Mg2SnGeN4 (space group Pc), temperature: 300 by Boltzmann equation in r²SCAN -> average lattice thermal conductivity at 300 K from the Boltzmann transport equation with r2SCAN 45.00 W/mK, minimum principal component of κph(300 K) from the BTE at the r²SCAN level 41.78 W/mK, lattice thermal conductivity anisotropy ratio κ_max/κ_min at 300 K (BTE, r2SCAN) 1.15, mean relative phonon linewidth at 300 K (BTE, r2SCAN) 0.42 %, fraction of the phonon thermal conductivity carried by interband tunneling at 300 K (r2SCAN BTE) 0.28 %
TmHO (space group #216), temperature: 300 by Boltzmann equation in r²SCAN -> average lattice thermal conductivity at 300 K from the Boltzmann transport equation with r2SCAN 37.02 W/mK, r2SCAN phonon thermal conductivity κph in the direction of poorest heat conduction at 300 K 37.0 W/mK, lattice thermal conductivity anisotropy ratio κ_max/κ_min at 300 K (BTE, r2SCAN) 1.00, mean relative phonon linewidth at 300 K (BTE, r2SCAN) 0.87 %, fraction of the phonon thermal conductivity carried by interband tunneling at 300 K (r2SCAN BTE) 0.23 %
LaNiAsO6 (space group P6322), temperature: 300 by Boltzmann equation in r²SCAN -> average lattice thermal conductivity at 300 K from the Boltzmann transport equation with r2SCAN 14.25 W/mK, minimum principal component of κph(300 K) from the BTE at the r²SCAN level 11.93 W/mK, lattice thermal conductivity anisotropy ratio κ_max/κ_min at 300 K (BTE, r2SCAN) 1.29, mean relative phonon linewidth at 300 K (BTE, r2SCAN) 0.65 %, fraction of the phonon thermal conductivity carried by interband tunneling at 300 K (r2SCAN BTE) 1.69 %
Co3RhO6 (space group #146), temperature: 300, grain: 20 by Boltzmann equation in r²SCAN -> average lattice thermal conductivity at 300 K from the Boltzmann transport equation with r2SCAN 59.62 W/mK, minimum principal component of κph(300 K) from the BTE at the r²SCAN level 58.17 W/mK, lattice thermal conductivity anisotropy ratio κ_max/κ_min at 300 K (BTE, r2SCAN) 1.07, mean relative phonon linewidth at 300 K (BTE, r2SCAN) 0.35 %, fraction of the phonon thermal conductivity carried by interband tunneling at 300 K (r2SCAN BTE) 0.19 %, mean phonon thermal conductivity κph at 300 K and 20 nm grain size calculated with the r2SCAN functional 10.4 W/mK
AgCdGaTe3 (space group #20), temperature: 300 by Boltzmann equation in r²SCAN -> average lattice thermal conductivity at 300 K from the Boltzmann transport equation with r2SCAN 1.79 W/mK, minimum principal component of κph(300 K) from the BTE at the r²SCAN level 1.55 W/mK, lattice thermal conductivity anisotropy ratio κ_max/κ_min at 300 K (BTE, r2SCAN) 1.30, r2SCAN average phonon linewidth-to-frequency ratio at 300 K 3.1 %, wave-like tunneling fraction of the lattice thermal conductivity at 300 K calculated with r2SCAN 5.74 %
ScAlTeO6 (space group #149), temperature: 300 by Boltzmann equation in r²SCAN -> average lattice thermal conductivity at 300 K from the Boltzmann transport equation with r2SCAN 14.52 W/mK, minimum principal component of κph(300 K) from the BTE at the r²SCAN level 11.59 W/mK, lattice thermal conductivity anisotropy ratio κ_max/κ_min at 300 K (BTE, r2SCAN) 1.38, mean relative phonon linewidth at 300 K (BTE, r2SCAN) 0.80 %, fraction of the phonon thermal conductivity carried by interband tunneling at 300 K (r2SCAN BTE) 1.00 %
Mg3Cd5Sb8 (space group P1), temperature: 300 by Boltzmann equation in r²SCAN+rVV10 -> average lattice thermal conductivity at 300 K from the Boltzmann transport equation with r2SCAN 1.36 W/mK, minimum principal component of κph(300 K) from the BTE at the r²SCAN level 1.22 W/mK, lattice thermal conductivity anisotropy ratio κ_max/κ_min at 300 K (BTE, r2SCAN) 1.25, mean relative phonon linewidth at 300 K (BTE, r2SCAN) 3.70 %, fraction of the phonon thermal conductivity carried by interband tunneling at 300 K (r2SCAN BTE) 10.00 %
ordered Mg0.2Zn0.8Se (space group #82), temperature: 300 by Boltzmann equation in r²SCAN+rVV10 -> average lattice thermal conductivity at 300 K from the Boltzmann transport equation with r2SCAN 13.43 W/mK, minimum principal component of κph(300 K) from the BTE at the r²SCAN level 12.85 W/mK, lattice thermal conductivity anisotropy ratio κ_max/κ_min at 300 K (BTE, r2SCAN) 1.07, mean relative phonon linewidth at 300 K (BTE, r2SCAN) 0.96 %, fraction of the phonon thermal conductivity carried by interband tunneling at 300 K (r2SCAN BTE) 1.22 %
YSc2Au3Sb4 (space group #122), temperature: 300 by Boltzmann equation in r²SCAN+rVV10 -> average lattice thermal conductivity at 300 K from the Boltzmann transport equation with r2SCAN 1.03 W/mK, minimum principal component of κph(300 K) from the BTE at the r²SCAN level 1.01 W/mK, lattice thermal conductivity anisotropy ratio κ_max/κ_min at 300 K (BTE, r2SCAN) 1.04, mean relative phonon linewidth at 300 K (BTE, r2SCAN) 2.20 %, fraction of the phonon thermal conductivity carried by interband tunneling at 300 K (r2SCAN BTE) 15.00 %
YMnAsO6 (space group #149), temperature: 300 by Boltzmann equation in r²SCAN (remark: without scattering by spins) -> average lattice thermal conductivity at 300 K from the Boltzmann transport equation with r2SCAN 13.98 W/mK, minimum principal component of κph(300 K) from the BTE at the r²SCAN level 11.55 W/mK, lattice thermal conductivity anisotropy ratio κ_max/κ_min at 300 K (BTE, r2SCAN) 1.31